Calculated properties

orthorhombic LuTe₂S [No. 63] by r2SCAN+rVV10 -> net moment 0.00 μB per atom
La2Cu4Sn3Ge [P-4m2] by r2SCAN meta-GGA -> states at Fermi level with spin-orbit coupling 0.35 per eV per atom
quaternary Heusler SnRhCoMn by r2SCAN meta-GGA -> density 9.64 g/cm³, energy above competing phases 3 meV/atom, cohesive energy 4.53 eV/atom, states at Fermi level 0.30 per eV per atom
Li2LaCeS4 [P2/m] by r2SCAN meta-GGA -> nearest neighbours (Li–S) 2.81 Å, nearest neighbours (Ce–S) 2.85 Å, nearest neighbours (La–S) 2.88 Å
Ca4C3 [P-1] by r2SCAN meta-GGA -> density 2.15 g/cm³, energy above competing phases 84 meV/atom, cohesive energy 4.57 eV/atom, states at Fermi level 0.37 per eV per atom
orthorhombic Sc₂LaSe₄ [No. 63], (023) slab by r2SCAN meta-GGA -> work function 3.97 eV
trigonal Nb₆Mg₃O₁₁ [No. 164] by HSE06 hybrid DFT -> calculated least direct gap 1.69 eV, calculated band gap with spin-orbit coupling 1.20 eV
Cmc21 Bi2SiO5(100) on P2/c GdTaO4(001) by r2SCAN+rVV10 -> shortest distance across 2.16 Å
Ti2Tl3 [Fdd2] by PET-OMat-S (machine-learned potential) -> bulk modulus 64 GPa
TiRh2Al8 [Immm], neutral Al vacancy (next to 7 Al, 3 Rh and 1 Ti), 33-atom cell, from the pure elements by GGA-PBEsol -> defect formation energy 2.19 eV
tetragonal Ni₃CoY₂Si₄ [No. 115], (100)-plane biaxial strain: +1.5% by PBEsol+DMFT -> largest lasting moment of a d shell in the paramagnet 0.341 μB, largest instantaneous moment of a d shell 1.431 μB, mass enhancement of the quasiparticles 1.294
Sr2Fe3O3Se2 [Pbam], (100) surface, ending in O over Fe and SrSe by r2SCAN meta-GGA -> surface energy 0.86 J/m²